{"formula": "Cu2NiSiTe4", "sg": "I-42m", "xc": "HSE06", "mass density [g/cm^3]": 5.80, "energy relative to competing phases [meV per atom]": 43}
{"formula": "WMoF6", "sg": "R-3", "xc": "r2SCAN+U+rVV10", "mass density [g/cm^3]": 6.01, "energy relative to competing phases [meV per atom]": -1}
{"formula": "MgPdC", "sg": "P3", "xc": "r2SCAN", "mass density [g/cm^3]": 5.86, "energy relative to competing phases [meV per atom]": 57, "cohesive energy [eV atom⁻¹]": 4.90, "density of states at the Fermi level [per eV per atom]": 0.26}
{"formula": "FeAl", "sg": "P4/mmm", "xc": "r2SCAN", "mass density [g/cm^3]": 5.38, "energy relative to competing phases [meV per atom]": -11, "cohesive energy [eV atom⁻¹]": 4.38, "density of states at the Fermi level [per eV per atom]": 0.23, "experiment": "FeAl (Pm-3m): density = 5.56 g/cm³"}
{"formula": "MgZn₂O₃", "sg": "Immm", "xc": "r2SCAN", "mass density [g/cm^3]": 5.850, "average nearest-neighbor distance [Å]": 2.113, "length of lattice vector a [Å]": 3.009, "lattice constant b [Å]": 4.250, "c-axis length [Å]": 9.014, "shortest Zn nearest-neighbor distance [Å]": 2.125}
{"formula": "Ba₂Cr₂OSe₂F₂", "sg": "I4/mmm", "xc": "r2SCAN", "mass density [g/cm^3]": 5.63}
{"formula": "amorphous 52.7In₂O₃·47.3ZnO", "xc": "r2SCAN+rVV10", "remark": "a learned potential made the glass", "ρ [g/cm^3]": 6.632, "Young's modulus E [GPa]": 108.460, "average cation coordination": 5.261, "average bond length [Å]": 2.122, "ΔEf [eV atom⁻¹]": -1.709}
{"formula": "KNa₁₁Al₄F₂₄", "sg": "R3", "xc": "r2SCAN", "mass density [g/cm^3]": 2.94, "energy relative to competing phases [meV per atom]": 20, "cohesive energy [eV atom⁻¹]": 4.59}
{"formula": "Ruddlesden–Popper Sr3Ti2O7", "sg": "I4/mmm", "xc": "r2SCAN", "mass density [g/cm^3]": 5.05, "energy relative to competing phases [meV per atom]": -2, "cohesive energy [eV atom⁻¹]": 6.27}
{"formula": "La₃RuGe", "sg": "Pm", "xc": "r2SCAN", "mass density [g/cm^3]": 6.90}
{"formula": "Sc₆Ir₇Al₁₆", "sg": "Fm3̄m", "xc": "r2SCAN", "mass density [g/cm^3]": 7.29}
{"formula": "LiCuInI₃", "sg": "Cmcm", "xc": "vdW-DF3-opt2", "mass density [g/cm^3]": 5.27, "energy relative to competing phases [meV per atom]": 39}
{"formula": "GdZnIn", "sg": "P6₃/mmc", "xc": "r2SCAN", "mass density [g/cm^3]": 8.15, "energy relative to competing phases [meV per atom]": 30, "cohesive energy [eV atom⁻¹]": 3.16, "density of states at the Fermi level [per eV per atom]": 0.43}
{"formula": "MnSb₃", "sg": "Im3̄", "xc": "r2SCAN", "mass density [g/cm^3]": 6.26, "energy relative to competing phases [meV per atom]": 55, "cohesive energy [eV atom⁻¹]": 2.78, "density of states at the Fermi level [per eV per atom]": 0.36}
{"formula": "GdFeCo", "sg": "Imma", "xc": "r2SCAN", "mass density [g/cm^3]": 9.21, "energy relative to competing phases [meV per atom]": 62, "cohesive energy [eV atom⁻¹]": 4.56, "density of states at the Fermi level [per eV per atom]": 0.45}
{"formula": "TiTaN₂", "sg": "P6₃/mmc", "xc": "r2SCAN", "mass density [g/cm^3]": 10.59, "cohesive energy [eV atom⁻¹]": 7.14, "density of states at the Fermi level [per eV per atom]": 0.46}